tetragonal RhZr₁₀Sb₅ in I422 by r2SCAN => bulk modulus 123 GPa
cubic niobium-germanium (111)/cubic rhodium (111) interface by r2SCAN+rVV10 => work of separation 4.68 J/m^2, minimum interfacial distance 2.47 Å, Φ(Nb₃Ge) − Φ(Rh) -1.56 eV
Magnéli phase tetravanadium heptoxide by LAK => calculated energy gap 0.00 eV [observed: band gap 0.15 eV]
rhombohedral PaAg₃Rb₂Br₁₂ in R-3m by r2SCAN+rVV10 => Ag–Br nearest-neighbor distance 2.60 Å, Pa–Br nearest-neighbor distance 2.71 Å, Rb–Br nearest-neighbor distance 3.54 Å
NaCdP in P4/nmm by LDA (remark: doubtful: the gap is so narrow that the bands may be inverted) => conduction-band effective mass 0.04 mₑ
TiO in P-62m, neutral Ti vacancy, site 2d at 1/3 2/3 0.5, Ti-rich by r2SCAN+U => formation enthalpy 1.49 eV
tetragonal Al₂MgTe₄ in I-4 by r2SCAN => volume 32.9 Å³ per atom
In3GaSe3S in Cm, at 2 GPa by r2SCAN+D3(BJ) => volume 25.9 Å³ per atom